First-principles data

r2SCAN+rVV10 predicts that Bi₂PtCa (P4/nmm, #129) has a width of the hyperbolic frequency range of 0.00 eV and an average interband contribution to Im(ε) in the 800–2500 nm range of 40.